DFT results

Calculations on Sb2S3 (C2/m, monoclinic) ((001) in-plane biaxial strain of -3%) with PBE+D3(BJ) (remark: doubtful) yield a static permittivity of 39. As measured, unstrained Sb2S3 (stibnite, Pnma) has a static permittivity of 180 (along c, 298 K, eps33, at 1 kHz).
With DFT (PBEsol), we obtain for InScY2N4 (C2/m, monoclinic) (uniaxially strained by +1.2% along [001]) a static permittivity of 52.
With r2SCAN meta-GGA, we obtain for BaNaP (P4/nmm, tetragonal) a static permittivity of 22.
With r2SCAN meta-GGA, we obtain for Ga2B4O9 (C2/m, monoclinic) a static permittivity of 6.
With r2SCAN meta-GGA, we obtain for MgNaF3 (R3c, rhombohedral) a static permittivity of 7.
With DFT (PBE), we obtain for corundum-type In2O3 (R-3c) (-2% biaxial strain in the (0001) plane) (remark: doubtful) a static permittivity of 13.
Calculations on ZrSiC2 (R3m, rhombohedral) ((0001) in-plane biaxial strain of +3.6%) with DFT (PBEsol) (remark: doubtful) yield a static permittivity of 20.
Calculations on half-Heusler VCoSn (F-43m) with DFT (PBEsol) (remark: doubtful) yield a static permittivity of 48.
Calculations on NaSbP2Se6 (P21, monoclinic) with r2SCAN meta-GGA yield a static permittivity of 16.
Calculations on BiCa2Br (R-3m, rhombohedral) with r2SCAN+rVV10 yield a static permittivity of 16.
Calculations on alpha-B2O3 (P3121, trigonal) with r2SCAN+rVV10 yield a static permittivity of 5. Experimentally, B2O3 (amorphous) has a static permittivity of 3.2 (trace sodium oxide impurity).
Calculations on ringwoodite (Mg2SiO4) (uniaxially strained by -2.4% along [110]) with DFT (PBEsol) yield a static permittivity of 8. Measurements on unstrained Mg2SiO4 (forsterite, Pnma) find a static permittivity of 6.2 (at 1 MHz).
With DFT (PBEsol), we obtain for Al2GaPAs2 (P3m1, trigonal) ((0001) in-plane biaxial strain of +1%) (remark: doubtful) a static permittivity of 13.
With r2SCAN+rVV10, we obtain for TiS3C2N2 (P1, triclinic) a static permittivity of 10.
Calculations on TiCd2GeO6 (R3, rhombohedral) (keeping the Mg2TiGeO6 lattice) with DFT (PBE) yield a static permittivity of 13.
With r2SCAN meta-GGA, we obtain for matlockite-type BaClF a static permittivity of 8.
Calculations on vacancy-ordered double perovskite PtCs2Br6 (Fm-3m, cubic) with DFT (PBEsol) (remark: doubtful) yield a static permittivity of 7.
With DFT (PBE), we obtain for PbCl2-type BaF2 a static permittivity of 14. In the lab, BaF2 (Fm-3m) shows a static permittivity of 7.32.
Calculations on BiSbTeS2 (R-3m) with r2SCAN+rVV10 yield a static permittivity of 74.
Calculations on ZnSe2C2N2 (I-4, tetragonal) with r2SCAN+rVV10 yield a static permittivity of 5.
Calculations on AuBr (P42/ncm) (+2.4% biaxial strain in the (001) plane, other dimensions held) with PBE+D3(BJ) yield a static permittivity of 6.
With r2SCAN meta-GGA, we obtain for fergusonite LaNbO4 (C2/c) a static permittivity of 24. Measurements on LaNbO4 (C2/c) find a static permittivity of 19.3 (ceramic, at microwave frequency).
Calculations on SrH2 (Fm-3m, cubic) with DFT (PBEsol) yield a static permittivity of 9.
Calculations on delafossite CuLaO2 with HSE06 hybrid DFT yield a static permittivity of 12.